Simulation summary

| formula | space group | functional | result |
|---|---|---|---|
| NaCl-type neodymium phosphide | - | r2SCAN meta-GGA | elastic constant C11 194 GPa; elastic constant C12 26.8 GPa; elastic constant C44 43.2 GPa |
| rhombohedral ZrMgLa2O6 | R-3, rhombohedral | r²SCAN shifted to the HSE06 gap | threshold energy for direct absorption of 1 per micrometer 6.12 eV; calculated offset of the absorption onset above the band gap 0.08 eV; threshold energy for direct absorption of 10 per micrometer 6.36 eV; linear absorption coefficient (direct transitions, 589 nm) 0.00 per μm; ideal solar conversion efficiency of a 0.5 micron thick PV cell without phonon-assisted absorption 0.0 % |
| tetragonal Ga4MnCdS8 | P-4, tetragonal | r2SCAN meta-GGA | E_hull 1 meV atom⁻¹; E_coh per atom 3.69 eV atom⁻¹; mass density 3.73 g cm⁻³ |
| RaNiH6 | R-3m | r2SCAN meta-GGA | radium electric field gradient (V_zz) 9.10 ×10²¹ V/m²; asymmetry parameter η of the Ra EFG tensor 0.00; nickel electric field gradient (V_zz) -1.78 ×10²¹ V/m²; asymmetry parameter η of the Ni EFG tensor 0.00; magnitude of the Ni quadrupole coupling constant 6.96 MHz; highest-frequency Ni NQR line 3.48 MHz |
| tetragonal HgCu2SiSe4 | I-42m, tetragonal | r2SCAN meta-GGA | bandgap (r2SCAN, SOC not included) 0.23 eV |
| Rb2PdHg2Cl8 | C2/m | HSE06 hybrid DFT | calculated widest gap in the density of states around E_F 3.516 eV; calculated energy separation between the highest filled and lowest empty states 3.516 eV |
| triclinic InPSe3S | P1, triclinic | r²SCAN+rVV10 | shear modulus μ 13.2 GPa; elastic modulus (E) 33.6 GPa; Poisson's ratio ν 0.27; mass density 4.28 g cm⁻³; B 24.0 GPa; Ranganathan–Ostoja-Starzewski anisotropy index 2.2 |
| orthorhombic Cr3CP | Cmcm, orthorhombic | r2SCAN meta-GGA | magnetic moment 0.0 μB per atom |